DFT results

1. In3CuSb2Te2 [P-4m2]: r2SCAN+rVV10 cell volume (Z = 1) 257.9 Å³
2. Si [Ia-3]: GFN1-xTB (tight binding) cell volume (16 atoms) 322.6 Å³
3. AlCd2NO2 [Cmc21]: DFT (PBEsol) cell volume (24 atoms) 329.7 Å³
4. Ca2GeSe4 [Pnma]: r2SCAN+rVV10 cell volume (28 atoms) 799.4 Å³, volume per atom 28.55 Å³
5. SnSi2Ge3 [Cc]: r2SCAN meta-GGA cell volume (24 atoms) 562.8 Å³, volume per atom 23.45 Å³
6. WTi [I4/mmm]: PET-OMAD-S (machine-learned potential) cell volume (Z = 8) 252.2 Å³
7. BiCa3O6 [R-3]: r2SCAN meta-GGA cell volume (hexagonal axes) 909.6 Å³, number of atoms in the cell 60
8. chalcopyrite InAuSe2: r2SCAN meta-GGA cell volume (16 atoms) 442.2 Å³
9. Na7Sr8Mn8CoH48 [P1]: r2SCAN meta-GGA cell volume (Z = 1) 802.8 Å³, volume per atom 11.15 Å³
10. Ag4Fe2Mo3O14 [R3m]: r2SCAN+U cell volume (hexagonal axes) 1947 Å³, number of atoms in the cell 138, volume per atom 14.11 Å³
11. ZnCaSi [P63/mmc]: r2SCAN meta-GGA cell volume 126.2 Å³, number of formula units Z 2
12. Ta8Hf3Ba4O23 [P-3m1]: r2SCAN meta-GGA cell volume (Z = 1) 503.1 Å³
13. AlFe3SiGe [P4/mmm]: PET-OMat-S (machine-learned potential) cell volume 136.3 Å³, number of atoms in the cell 12, volume per atom 11.35 Å³
14. InPd2Th2 [P4/mbm]: PET-MAD-S 1.6 (machine-learned potential) cell volume 239.7 Å³, number of atoms in the cell 10, volume per atom 23.97 Å³
15. Tl3Fe2Cl9 [P-3m1]: r2SCAN+U+rVV10 cell volume (Z = 1) 344.1 Å³
16. Li6AsSb [P-6m2]: WC cell volume (8 atoms) 144.6 Å³
17. CuGeBi [F-43m]: DFT (PBEsol) cell volume (12 atoms) 254.5 Å³
18. PbHf2B3 [P-6m2]: r2SCAN meta-GGA cell volume (12 atoms) 167.6 Å³
19. RuRe14W [P-6m2]: r2SCAN meta-GGA cell volume 235.4 Å³, number of formula units Z 1
20. Cd5SSe3Te [R3m]: SevenNet-l3i5 (machine-learned potential) cell volume (hexagonal axes) 910.4 Å³, number of atoms in the cell 30
21. Cd2HgTeSe2 [Imm2]: r2SCAN meta-GGA cell volume 372.8 Å³, number of atoms in the cell 12, volume per atom 31.07 Å³
22. Ir3Co8FeB4 [Pm]: r2SCAN meta-GGA cell volume (16 atoms) 161.3 Å³, volume per atom 10.08 Å³
23. Gd5Pt2Sb [I4/mcm]: r2SCAN meta-GGA cell volume (Z = 4) 851.2 Å³
24. AlMoYC [P-1]: r2SCAN meta-GGA cell volume (16 atoms) 260.2 Å³
25. Ru4NiGe5 [C2/m]: PET-OMat-S (machine-learned potential) cell volume 277.6 Å³, number of atoms in the cell 20
26. Mo3CrZrTi [R3m]: r2SCAN meta-GGA cell volume (hexagonal axes) 300.4 Å³, number of atoms in the cell 18, volume per atom 16.69 Å³
27. LiGe [R-3m]: r2SCAN meta-GGA cell volume (hexagonal axes, Z = 6) 216.6 Å³, volume per atom 18.05 Å³
28. Al2ScYO6 [I-42m]: SevenNet-l3i5 (machine-learned potential) cell volume 199.2 Å³, number of formula units Z 2, volume per atom 9.960 Å³
29. C7H7BrN2O [P-1]: vdW-DF3-opt2 cell volume (Z = 2) 368.6 Å³, volume per atom 10.24 Å³
30. SrScPd2Al [I-4m2]: r2SCAN+D3(BJ)-ATM cell volume (Z = 2) 214.7 Å³, volume per atom 21.47 Å³
31. Y6P3As2Bi [C2/m]: DFT (PBEsol) cell volume (24 atoms) 572.3 Å³
32. MoFeY2CSi2 [Cm]: HSE06 hybrid DFT cell volume (Z = 2) 228.3 Å³